Ag1 Fe1 Mn2 O6 (R3) by SevenNet-l3i5 (machine-learned potential) → unit cell volume (hexagonal axes, Z = 3) 328.0 Å³
Ir3 P2 (P-4m2) by r2SCAN → unit-cell volume (5 atoms) 72.00 Å³